At the r²SCAN level, Sr3Mg2In7 (R-3m) shows an energy above hull of 75 meV/atom, a cohesive energy of 2.56 eV/atom, a states at Fermi level of 0.40 per eV per atom, an unenhanced Sommerfeld coefficient of 11.4 mJ/(mol K²) and a density of 5.53 g/cm³.
At the r²SCAN level, SrCu2Si (R-3m) shows an energy above hull of 6 meV/atom, a cohesive energy of 3.88 eV/atom, a states at Fermi level of 0.30 per eV per atom, an unenhanced Sommerfeld coefficient of 2.84 mJ/(mol K²) and a density of 5.16 g/cm³.
At the r²SCAN level, GdNiAl2 (Cmcm) shows an energy above hull of 0.0 meV/atom, a cohesive energy of 4.60 eV/atom, a states at Fermi level of 0.45 per eV per atom, an unenhanced Sommerfeld coefficient of 4.28 mJ/(mol K²) and a density of 6.22 g/cm³.
At the r²SCAN level, Y6Rh2Zn (Immm) shows an energy above hull of 18 meV/atom, a cohesive energy of 4.64 eV/atom, a states at Fermi level of 0.76 per eV per atom, an unenhanced Sommerfeld coefficient of 16.11 mJ/(mol K²) and a density of 5.84 g/cm³.
At the r²SCAN+rVV10 level, Ca2ScHfSb4 (P2/m) shows an energy above hull of 19 meV/atom, a cohesive energy of 4.31 eV/atom, a states at Fermi level of 0.26 per eV per atom, an unenhanced Sommerfeld coefficient of 4.88 mJ/(mol K²), a density of 5.87 g/cm³ and a formation energy with spin-orbit coupling of -0.998 eV/atom.
According to r²SCAN, Ti3Mo2 (R-3m) has an energy above hull of 0.0 meV/atom, a cohesive energy of 5.16 eV/atom, a states at Fermi level of 1.16 per eV per atom, an unenhanced Sommerfeld coefficient of 13.65 mJ/(mol K²) and a density of 6.87 g/cm³. As measured, Ti0.6Mo0.4 (alloy, Im-3m) has a Sommerfeld coefficient of 6.1 mJ/(mol K²) (quenched, nominal composition, low-temperature specific heat).
According to r²SCAN, SrNiAs2 (Cmcm) has an energy above hull of 0.0 meV/atom, a cohesive energy of 3.86 eV/atom, a states at Fermi level of 0.33 per eV per atom, an unenhanced Sommerfeld coefficient of 3.12 mJ/(mol K²) and a density of 6.15 g/cm³.
At the r²SCAN level, Y4RhIr (C2/c) shows an energy above hull of 45 meV/atom, a cohesive energy of 5.52 eV/atom, a states at Fermi level of 0.89 per eV per atom, an unenhanced Sommerfeld coefficient of 12.60 mJ/(mol K²), a density of 7.14 g/cm³ and a formation energy with spin-orbit coupling of -0.673 eV/atom.
At the r²SCAN level, HfFeIrSn (F-43m) shows an energy above hull of 135 meV/atom, a cohesive energy of 5.81 eV/atom, a states at Fermi level of 0.37 per eV per atom, an unenhanced Sommerfeld coefficient of 3.48 mJ/(mol K²), a density of 13.81 g/cm³ and a formation energy with spin-orbit coupling of -0.457 eV/atom.
According to r²SCAN+rVV10, La4Bi2N (P2_1/m) has an energy above hull of 73 meV/atom, a cohesive energy of 5.02 eV/atom, a states at Fermi level of 0.58 per eV per atom, an unenhanced Sommerfeld coefficient of 9.59 mJ/(mol K²), a density of 7.44 g/cm³ and a formation energy with spin-orbit coupling of -1.181 eV/atom.
According to r²SCAN, TaNb3N (P2/m) has an energy above hull of 40 meV/atom, a cohesive energy of 7.00 eV/atom, a states at Fermi level of 0.51 per eV per atom, an unenhanced Sommerfeld coefficient of 6.05 mJ/(mol K²), a density of 10.09 g/cm³ and a formation energy with spin-orbit coupling of -0.595 eV/atom.
At the r²SCAN+rVV10 level, Pt2GaSe3 (P-3m1) shows an energy above hull of 73 meV/atom, a cohesive energy of 4.35 eV/atom, a states at Fermi level of 0.21 per eV per atom, an unenhanced Sommerfeld coefficient of 3.00 mJ/(mol K²), a density of 9.68 g/cm³ and a formation energy with spin-orbit coupling of -0.441 eV/atom.
At the r²SCAN level, YIrAl11 (C2/m) shows an energy above hull of 75 meV/atom, a cohesive energy of 4.21 eV/atom, a states at Fermi level of 0.39 per eV per atom, an unenhanced Sommerfeld coefficient of 12.1 mJ/(mol K²), a density of 4.44 g/cm³ and a formation energy with spin-orbit coupling of -0.303 eV/atom.
According to r²SCAN, Zr4MnN2 (Cmcm) has an energy above hull of 61 meV/atom, a cohesive energy of 6.22 eV/atom, a states at Fermi level of 0.43 per eV per atom, an unenhanced Sommerfeld coefficient of 7.14 mJ/(mol K²) and a density of 6.85 g/cm³.
At the r²SCAN level, Sc3TiN4 (Cmmm) shows an energy above hull of 3 meV/atom, a cohesive energy of 6.61 eV/atom, a states at Fermi level of 0.18 per eV per atom, an unenhanced Sommerfeld coefficient of 3.28 mJ/(mol K²) and a density of 4.59 g/cm³.
At the r²SCAN level, NiPd6Zn2 (P4_2/mnm) shows an energy above hull of 13 meV/atom, a cohesive energy of 3.89 eV/atom, a states at Fermi level of 0.39 per eV per atom, an unenhanced Sommerfeld coefficient of 8.28 mJ/(mol K²) and a density of 10.81 g/cm³.
According to r²SCAN, Sc4Sn (Imma) has an energy above hull of 103 meV/atom, a cohesive energy of 4.18 eV/atom, a states at Fermi level of 0.75 per eV per atom, an unenhanced Sommerfeld coefficient of 8.85 mJ/(mol K²), a density of 4.30 g/cm³ and a formation energy with spin-orbit coupling of -0.304 eV/atom.
At the r²SCAN level, Pt12AlSn3 (P4/mmm) shows an energy above hull of 0.0 meV/atom, a cohesive energy of 5.58 eV/atom, a states at Fermi level of 0.34 per eV per atom, an unenhanced Sommerfeld coefficient of 13.0 mJ/(mol K²), a density of 17.77 g/cm³ and a formation energy with spin-orbit coupling of -0.442 eV/atom.
According to r²SCAN, Ti2Ni2Au (P4/mbm) has an energy above hull of 0.0 meV/atom, a cohesive energy of 4.89 eV/atom, a states at Fermi level of 0.52 per eV per atom, an unenhanced Sommerfeld coefficient of 6.10 mJ/(mol K²), a density of 9.78 g/cm³ and a formation energy with spin-orbit coupling of -0.490 eV/atom.
According to r²SCAN, ZnNb6Te8 (P-3) has an energy above hull of 81 meV/atom, a cohesive energy of 4.34 eV/atom, a states at Fermi level of 0.44 per eV per atom, an unenhanced Sommerfeld coefficient of 15.6 mJ/(mol K²), a density of 7.43 g/cm³ and a formation energy with spin-orbit coupling of -0.450 eV/atom.
At the r²SCAN level, ScZr3Rh4 (Pmmm) shows an energy above hull of 56 meV/atom, a cohesive energy of 6.22 eV/atom, a states at Fermi level of 0.79 per eV per atom, an unenhanced Sommerfeld coefficient of 14.88 mJ/(mol K²) and a density of 8.70 g/cm³.
According to r²SCAN, BaCu8Zn4 (I4/mmm) has an energy above hull of 108 meV/atom, a cohesive energy of 3.01 eV/atom, a states at Fermi level of 0.45 per eV per atom, an unenhanced Sommerfeld coefficient of 13.9 mJ/(mol K²) and a density of 7.75 g/cm³.
At the r²SCAN level, Li4Ca5Pt4 (I4/m) shows an energy above hull of 19 meV/atom, a cohesive energy of 3.73 eV/atom, a states at Fermi level of 0.40 per eV per atom, an unenhanced Sommerfeld coefficient of 12.2 mJ/(mol K²), a density of 6.08 g/cm³ and a formation energy with spin-orbit coupling of -0.652 eV/atom.
According to r²SCAN, La3Nb8O24 (C2/m) has an energy above hull of 12 meV/atom, a cohesive energy of 6.90 eV/atom, a states at Fermi level of 0.08 per eV per atom, an unenhanced Sommerfeld coefficient of 6.7 mJ/(mol K²) and a density of 5.22 g/cm³.
According to r²SCAN, V12W3Mo (P4/mmm) has an energy above hull of 15 meV/atom, a cohesive energy of 5.40 eV/atom, a states at Fermi level of 1.20 per eV per atom, an unenhanced Sommerfeld coefficient of 45.3 mJ/(mol K²), a density of 9.37 g/cm³ and a formation energy with spin-orbit coupling of -0.042 eV/atom.
According to r²SCAN, La4RuZn2 (C2/m) has an energy above hull of 50 meV/atom, a cohesive energy of 3.85 eV/atom, a states at Fermi level of 1.03 per eV per atom, an unenhanced Sommerfeld coefficient of 17.01 mJ/(mol K²) and a density of 6.68 g/cm³.
According to r²SCAN, Ti4IrS8 (C2/m) has an energy above hull of 8 meV/atom, a cohesive energy of 5.19 eV/atom, a states at Fermi level of 0.48 per eV per atom, an unenhanced Sommerfeld coefficient of 14.6 mJ/(mol K²), a density of 4.64 g/cm³ and a formation energy with spin-orbit coupling of -1.381 eV/atom.
At the r²SCAN+rVV10 level, SrPdZrTe3 (P21/m) shows an energy above hull of 25 meV/atom, a cohesive energy of 4.56 eV/atom, a states at Fermi level of 0.10 per eV per atom, an unenhanced Sommerfeld coefficient of 1.44 mJ/(mol K²), a density of 6.67 g/cm³ and a formation energy with spin-orbit coupling of -1.235 eV/atom.
At the r²SCAN level, Sr4Au9In13 (P-6m2) shows an energy above hull of 0.0 meV/atom, a cohesive energy of 3.22 eV/atom, a states at Fermi level of 0.41 per eV per atom, an unenhanced Sommerfeld coefficient of 25.0 mJ/(mol K²), a density of 9.54 g/cm³ and a formation energy with spin-orbit coupling of -0.568 eV/atom.
According to r²SCAN, RbGdCu2P2 (P-3m1) has an energy above hull of 0.0 meV/atom, a cohesive energy of 4.05 eV/atom, a states at Fermi level of 0.12 per eV per atom, an unenhanced Sommerfeld coefficient of 1.68 mJ/(mol K²) and a density of 5.64 g/cm³.
According to r²SCAN, Sc4Hf3TaN8 (R-3m) has an energy above hull of 41 meV/atom, a cohesive energy of 7.10 eV/atom, a states at Fermi level of 0.25 per eV per atom, an unenhanced Sommerfeld coefficient of 9.3 mJ/(mol K²), a density of 9.26 g/cm³ and a formation energy with spin-orbit coupling of -2.006 eV/atom.
At the r²SCAN level, Y3Cu4Si2 (C2/m) shows an energy above hull of 26 meV/atom, a cohesive energy of 4.69 eV/atom, a states at Fermi level of 0.38 per eV per atom, an unenhanced Sommerfeld coefficient of 8.01 mJ/(mol K²) and a density of 5.77 g/cm³.